DFT results

FeTaNb2Se10 [Pm] was studied in r2SCAN+rVV10, where its exfoliation energy equals 22.87 meV/Å².

triclinic C$_{18}$H$_{12}$F$_4$MnN$_2$O$_6$ [#2] was studied in r2SCAN+rVV10, where its exfoliation energy equals 15.6 meV/Å², its exfoliation energy equals 49 meV/atom, its layer ionisation energy equals 4.38 eV and its layer electron affinity equals 3.57 eV.

HgCdTe2 [Pbcn] was studied in r2SCAN+rVV10, where its exfoliation energy equals 22.2 meV/Å², its exfoliation energy equals 113 meV/atom and its layer ionisation energy equals 5.70 eV.

trigonal SnSiSe$_3$ [#162] was studied in r2SCAN+rVV10, where its exfoliation energy equals 19.2 meV/Å², its exfoliation energy equals 73 meV/atom, its exfoliation energy from a better stacking equals 20.1 meV/Å², its layer states at Fermi level equals 0.50 per eV per atom and its layer work function equals 5.15 eV.

orthorhombic KTl$_2$PO$_4$ [#31] was studied in r2SCAN+rVV10, where its exfoliation energy equals 14.4 meV/Å², its exfoliation energy equals 38 meV/atom, its exfoliation energy from a better stacking equals 19.4 meV/Å² and its layer ionisation energy equals 5.14 eV.

monoclinic MnTiSe$_4$ [#10] was studied in r2SCAN+rVV10, where its exfoliation energy equals 20.7 meV/Å² and its exfoliation energy without the dispersion term equals 4.44 meV/Å².

Within r2SCAN+rVV10, trigonal InGaSe$_3$ [#159] is found to have an exfoliation energy of 16.0 meV/Å².

Within r2SCAN+U+rVV10, trigonal Ga$_2$TiF$_6$ [#164] is found to have an exfoliation energy of 18.4 meV/Å², an exfoliation energy of 51 meV/atom, a layer ionisation energy of 6.59 eV, a layer electron affinity of 4.04 eV and a layer thickness between outermost nuclei of 4.95 Å.

monoclinic P$_{15}$S$_2$ [#7] was studied in r2SCAN+rVV10, where its exfoliation energy equals 20.2 meV/Å².

Within r2SCAN+rVV10, rhombohedral Cu$_2$Te$_3$ [#166] is found to have an exfoliation energy of 33.4 meV/Å², an exfoliation energy of 89 meV/atom, a layer states at Fermi level of 0.42 per eV per atom, a layer work function of 5.17 eV and a layer thickness between outermost nuclei of 6.12 Å.

monoclinic GdPuBr$_6$ [#5] was studied in r2SCAN+rVV10, where its exfoliation energy equals 9.9 meV/Å², its exfoliation energy equals 56 meV/atom and its layer ionisation energy equals 6.09 eV.

Within r2SCAN+rVV10, trigonal ZrTeS [#156] is found to have an exfoliation energy of 18.4 meV/Å², a depth of a free layer's highest filled level below the vacuum's of 4.938 eV, a net moment of a free layer of 0 μB per nm², a calculated excess of a free layer's least direct gap over its band gap of 0.39 eV and a calculated excess of a free layer's band gap over the crystal's of 0.16 eV.

Within r2SCAN+rVV10, orthorhombic SrSnOSe [#62] is found to have an exfoliation energy of 22.1 meV/Å², an exfoliation energy of 82 meV/atom and an exfoliation energy without relaxing the layer of 29.1 meV/Å².

Within r2SCAN+rVV10, rhombohedral SrRh [#166] is found to have an exfoliation energy of 35.7 meV/Å², an exfoliation energy of 143 meV/atom, a layer states at Fermi level of 1.08 per eV per atom, a layer work function of 2.65 eV and a layer net moment of 0.68 μB per formula unit.

Within r2SCAN+rVV10, La2CoSi [R3m] is found to have an exfoliation energy of 59.3 meV/Å², an exfoliation energy of 217 meV/atom, a layer states at Fermi level of 0.44 per eV per atom and a layer work function of 3.00 eV.

monoclinic TaNi$_2$Se$_3$ [#11] was studied in r2SCAN+rVV10, where its exfoliation energy equals 22.8 meV/Å² and its exfoliation energy without the dispersion term equals 4.92 meV/Å².

As3Se4 [C2/m] was studied in r2SCAN+rVV10, where its exfoliation energy equals 19.8 meV/Å², its exfoliation energy equals 37 meV/atom, its layer states at Fermi level equals 0.22 per eV per atom, its layer work function equals 4.71 eV and its layer thickness between outermost nuclei equals 9.46 Å.

monoclinic NaYBr$_4$ [#10] was studied in r2SCAN+rVV10, where its exfoliation energy equals 10.3 meV/Å², its exfoliation energy equals 52 meV/atom, its layer ionisation energy equals 7.64 eV and its layer electron affinity equals 3.79 eV.

trigonal AuNb$_2$Se$_4$ [#156] was studied in r2SCAN+rVV10, where its exfoliation energy equals 26.1 meV/Å², its exfoliation energy equals 40 meV/atom, its exfoliation energy from a better stacking equals 28.1 meV/Å², its layer states at Fermi level equals 0.44 per eV per atom and its layer step in vacuum level equals 0.07 eV.

monoclinic HgTcF$_6$ [#12] was studied in r2SCAN+rVV10, where its exfoliation energy equals 22.0 meV/Å², its exfoliation energy equals 76 meV/atom and its layer ionisation energy equals 7.59 eV.

Within r2SCAN+rVV10, rhombohedral Ca$_2$PdSi [#160] is found to have an exfoliation energy of 44.8 meV/Å², an exfoliation energy of 171 meV/atom, a layer states at Fermi level of 0.49 per eV per atom, a layer work function of 2.77 eV and a layer thickness between outermost nuclei of 3.47 Å.

Within r2SCAN+rVV10, rhombohedral BiSbSi$_2$Te$_6$ [#146] (orbitals: Bi Sb Si Te) is found to have an exfoliation energy of 16.6 meV/Å², a share of Bi s at the top of a free layer's filled states of 2 %, a share of Bi p at the top of a free layer's filled states of 0.00 %, a share of Sb s at the top of a free layer's filled states of 10 %, a share of Sb p at the top of a free layer's filled states of 0.00 % and a share of Si s at the top of a free layer's filled states of 1 %.

MnPt2Se6 [P-31m] was studied in r2SCAN+rVV10, where its exfoliation energy equals 20.8 meV/Å² and its exfoliation energy without the dispersion term equals 2.49 meV/Å².

Within r2SCAN+rVV10, monoclinic Pt$_2$GeO$_6$ [#12] is found to have an exfoliation energy of 24.9 meV/Å², an exfoliation energy of 66 meV/atom and a layer ionisation energy of 7.59 eV.

InVSbF6 [P3] was studied in r2SCAN+U+rVV10, where its exfoliation energy equals 14.7 meV/Å², its exfoliation energy equals 48 meV/atom, its exfoliation energy without relaxing the layer equals 25.5 meV/Å², its layer step in vacuum level equals 1.19 eV and its layer net moment equals 3 μB per formula unit.

orthorhombic CrCl$_2$F [#71] was studied in r2SCAN+U+rVV10, where its exfoliation energy equals 13.8 meV/Å².

Within r2SCAN+rVV10, MnS2 [P63mc] is found to have an exfoliation energy of 19.6 meV/Å², an exfoliation energy of 63 meV/atom, a layer ionisation energy of 5.94 eV, a layer electron affinity of 5.33 eV and a layer thickness between outermost nuclei of 2.70 Å.